Q: What does DFT-r2SCAN give for Magnéli phase V₉O₁₇?
A: The theoretical VBM-to-CBM gap of the insulating spin channel is 2.78 eV.

Q: What does r2SCAN+U give for CuHo₂BaO₅ [Pnma]?
A: The 2p orbital population per O atom (occupied states) is 5.1 and the occupied O 2p band centre relative to the VBM is -1.95 eV.

Task: estimate the DFT-r2SCAN result for PrSF [P4/nmm] (at 600 K).
Answer: 50% quantile of the κL-weighted phonon frequency distribution for a 100 nm grain size 78 cm-1 and 90% quantile of the κL-weighted phonon frequency distribution for a 100 nm grain size 208 cm-1

Task: estimate the DFT-HSE06 result for Al₃AuLa₃Si₂ [P6̄2m].
Answer: frequency of the lowest Γ-point optical mode (negative values denote imaginary frequencies) 56.48 cm-1